Computed values

ScAlCO in P63mc, B on C's site, in the growth that favours it most
functional: r2SCAN with HSE06 band edges
formation energy with Fermi level in mid gap: 1.87 eV

Cr2Sn in Fmmm
functional: r²SCAN
net moment: 0.00 μB per atom

LuZnGe in #194, on the lattice of LaZnGe
functional: PBEsol+SOC
density of states within about 0.2 eV of the Fermi level: 0.441 states/eV per atom

Y3Ir3Si in #12
functional: r²SCAN
energy of formation: -0.95 eV per atom

Al6N5P in P31m, C substituting for P, 1 in 6
functional: GGA-PBEsol
substitution energy: 2.26 eV

tetragonal LaCuOSe(102)/rhombohedral Ba3Nb2O8(01-12) stack
functional: r2SCAN+rVV10 with HSE06 band edges
valence offset (film less substrate): 3.49 eV
conduction offset (film less substrate): -0.08 eV

Ag4CuPd3O8 in #12
functional: r²SCAN
nearest neighbours (Cu–O): 1.89 Å
nearest neighbours (Pd–O): 1.98 Å
nearest neighbours (Ag–O): 2.00 Å

Yb2Ti2O7 in #227
functional: RPBE
elastic constant C33: 289 GPa
elastic constant C44: 78.0 GPa
elastic constant C66: 78.0 GPa